Calculated properties

We ran DFT (r2SCAN) on dilute-limit Cu incorporation in tungsten aluminium boride (WAlB) [Cmcm] and found that its enthalpy of solution of Cu is -0.16 eV, its enthalpy of solution of Cu at saturation is 0.10 eV, its ΔV per Cu atom is -1.9 Å³ and its enthalpy of solution at saturation relative to that from the pure element is 0.26 eV.